Computed values

formula & space group & system & method & remark & result \\
\hline
LiBaPuO3 & P21/m & - & r2SCAN shifted to the HSE06 gap & - & long-wavelength index of refraction 2.14; ε$_{inf}$ 4.60; real refractive index (589 nm) 2.23; birefringence in the long-wavelength limit 0.253; birefringence at 589 nm 0.245; direct absorption onset at α = 1 μm⁻¹ 1.65 eV \\
(111) Ba$_{2}$SrOs$_{3}$Ir$_{3}$B$_{6}$ surface & F222 & - & r2SCAN & - & surface energy σ 1.39 J m⁻² \\
C$_{12}$H$_{6}$N$_{4}$O$_{2}$Zn & Pc & - & r2SCAN and r2SCAN+rVV10 & signs depend on the cell's orientation & Pockels coefficient r$_{13}$ -0.22 pm/V; Pockels coefficient r$_{51}$ -0.16 pm/V; Pockels coefficient r$_{53}$ 0.08 pm/V; Pockels coefficient r$_{33}$ -0.01 pm/V \\
Im-3m V(100) on Fd-3m ZnGa2O4(100) & - & - & r2SCAN+rVV10 & - & shortest film–substrate distance 1.91 Å; dipole-induced potential shift at the interface -1.37 eV \\
(010) Sc$_{3}$SiSe$_{2}$ surface & C2/c & 17.2 Å film & PBEsol & - & surface energy σ 1.57 J m⁻² \\
Li2GeV2O8 & P-4 & (110) surface & r2SCAN & perhaps lowered by a distortion & surface energy σ 0.93 J m⁻² \\
NbMoSi & Pnma & - & r2SCAN & - & maximum ρλ over the transport axes 17.8 ×10⁻¹⁶ Ω m² \\
Cs$_{2}$KNp$_{3}$O$_{12}$ & R$\bar{3}$m & - & r2SCAN + SOC & - & spin splitting ΔE$_{VB}$ 0.00 meV; valence-band spin-splitting coefficient α 0.00 eV Å; energy separation of the spin-split conduction bands 0.00 meV; conduction-band spin-splitting coefficient α 0.00 eV Å \\
Sc$_{2}$Ru$_{4}$GaTl & P4/mmm & - & r2SCAN & - & density 10.03 g/cm³; avg. NN distance r$_{NN}$ 2.709 Å; a-axis length 4.483 Å; unit-cell edge length c 6.332 Å; mean bond length between the Tl site and its 8 nearest neighbours 2.821 Å \\
Ru$_{2}$SeS$_{3}$ & P2$_{1}$ & - & r2SCAN + SOC & The undoped crystal's own electrons and holes change the coefficient by 10 μV/K or more up to 10¹⁸ per cm³ at 600 K and up to 10²⁰ at 900 K, and the second set's often at heavier doping and lower temperature too. Those values, of which some even have their sign reversed, hang on the gap, and on giving electrons and holes the same relaxation time. r2SCAN usually makes a gap too narrow. HSE06 gives these bands a gap of 1.45 eV & undoped electrical conductivity over relaxation time along the best-conducting direction at 600 K 0.015 ×10¹⁸ per Ω m s; undoped electrical conductivity over relaxation time along the best-conducting direction at 900 K 0.27 ×10¹⁸ per Ω m s; electrical conductivity divided by relaxation time (undoped, second-best conducting axis, 600 K) 0.015 ×10¹⁸ per Ω m s; electrical conductivity divided by relaxation time (undoped, second-best conducting axis, 900 K) 0.27 ×10¹⁸ per Ω m s; lowest principal conductivity over scattering time at 600 K without doping 0.015 ×10¹⁸ per Ω m s; lowest principal conductivity over scattering time at 900 K without doping 0.26 ×10¹⁸ per Ω m s \\
C$_{13}$H$_{15}$Cl$_{2}$NO$_{2}$ & P$\bar{1}$ & - & r2SCAN+rVV10 & - & electron band mass 3.90 m0 \\
strontium lutetium oxide (SrLu$_{2}$O$_{4}$) & Pnma & strontium self-interstitial (Sr$_{i}$), in the growth that favours it most & r2SCAN with HSE06 band edges & further charges may be stable & formation energy with the Fermi level at midgap 4.06 eV \\
RhPtIn$_{2}$ & P4/mmm & - & r2SCAN & - & asymmetry parameter of the electric field gradient at Rh 0.00; electric field gradient V$_{zz}$ at In 1.97 ×10²¹ V/m²; asymmetry parameter of the electric field gradient at In 0.00; magnitude of C$_{Q}$(In) 36.7 MHz; highest pure quadrupole resonance frequency of indium 6.12 MHz \\
Lu2O3 & Ia-3 & interstitial Lu, in the growth that favours it most & r2SCAN with HSE06 band edges & further charges may be stable & formation energy at the VBM for charge state +3 -7.75 eV; formation energy at the VBM for charge state +2 -3.95 eV; formation energy at the VBM for charge state +1 0.47 eV; formation energy at the VBM for charge state 0 5.79 eV \\
TaNbAu$_{2}$ & Cmm2 & - & r2SCAN & - & electric field gradient V$_{zz}$ at Ta -5.51 ×10²¹ V/m²; magnitude of C$_{Q}$(Ta) 422 MHz; highest pure quadrupole resonance frequency of tantalum 88.5 MHz; electric field gradient V$_{zz}$ at Nb 2.77 ×10²¹ V/m² \\
SrMnPoO$_{6}$ & P312 & - & HSE06 & - & calculated E$_{g}$ 3.10 eV \\
Pd$_{9}$AuZn$_{2}$ & P4/mmm & - & r2SCAN & - & average Pd Bader charge -0.11 e; average Au Bader charge -0.16 e; average Zn Bader charge 0.58 e \\
(10$\bar{1}$3) CaPtP surface & P6$_{3}$/mmc & - & r2SCAN+rVV10 & - & WF 3.48 eV \\
Ba$_{2}$Pd$_{3}$Ga$_{4}$Sn & C222 & zinc-on-gallium substitution (Zn$_{Ga}$) (site 1 of 3), 1 in 12 & rMS-RPBEl & doubtful: a reported test of magnetic order or of stability may not show what is said of it & electronic DOS in a window of about ±0.4 eV centered on the Fermi energy 0.504 states/eV per atom \\
Mg$_{7}$ZnNi$_{16}$O$_{32}$ & I$\bar{4}$2m & - & r2SCAN+U & - & K$_{0}$ 170 GPa \\
Pnma NiSi(111) on C2/m As2Te3(001) & - & - & r2SCAN+rVV10 & this method failed a lab check: work of separation & W$_{sep}$ 1.64 J m⁻² \\
GaRuO$_{4}$ & I4$_{1}$md & - & r2SCAN & - & density 6.30 g/cm³; energy relative to competing phases 4 meV per atom; cohesive energy per atom 4.88 eV/atom \\
Hf$_{6}$TeSe$_{3}$ & Amm2 & - & r2SCAN+D3(BJ) & - & a-axis length 5.046 Å; cell parameter along the b axis 5.045 Å; unit-cell edge length c 17.36 Å; density 10.78 g/cm³; avg. NN distance r$_{NN}$ 2.759 Å; minimum first-shell distance around Te 2.879 Å \\
MoO(PO$_{4}$) & Pnma & - & r2SCAN+U and HSE06 & - & frequency of the most intense IR-active phonon 986 cm⁻¹; highest infrared intensity among the vibrational modes 2489 km/mol; combined IR intensity of all vibrational modes 8793 km/mol; wavenumber of the highest-lying longitudinal polar phonon 1189 cm⁻¹ \\
Rb3N2F9 & P321 & - & HSE06 & - & calculated smallest valence-to-conduction band separation at the same k-point 6.02 eV; calculated energy gap including spin-orbit interaction 6.02 eV \\
Zr$_{4}$Si$_{3}$As$_{4}$Te & Pmm2 & - & r2SCAN & - & net magnetization 0.00 μ_B/atom \\
orthorhombic perovskite scandium chromite & - & - & r2SCAN+U & - & calculated smallest valence-to-conduction band separation at the same k-point 2.90 eV \\
Na$_{5}$Ce$_{3}$O$_{8}$ & R$\bar{3}$m & - & HSE06 & - & largest sphere-integrated Ce moment magnitude 0.75 μB \\
zinc sulphide (ZnS) & P6$_{3}$mc & (10$\bar{1}$0) surface, top layer Zn$_{7}$S$_{7}$, then Zn$_{6}$S$_{6}$ & r2SCAN & - & surface energy σ 0.98 J m⁻² \\
Li$_{5}$Y$_{3}$ & Amm2 & - & WC & doubtful: it includes the strain energy of another functional's geometry & formation enthalpy 0.19 eV/atom \\
TiFeRh$_{4}$Zn$_{2}$ & P4/mmm & - & r2SCAN + SOC & - & orbital moment μ$_{L}$ of Ti for spins parallel to the c axis -0.003 μB; orbital moment per Ti atom (M ∥ a) -0.006 μB \\
K$_{2}$AgBi & Cmcm & holes & HSE06 + SOC & - & Seebeck coefficient (1e+18 cm⁻³ doping, 300 K) 631 μV/K; Seebeck coefficient (1e+19 cm⁻³ doping, 300 K) 433 μV/K; Seebeck coefficient (1e+20 cm⁻³ doping, 300 K) 236 μV/K; Seebeck coefficient (1e+21 cm⁻³ doping, 300 K) 73 μV/K \\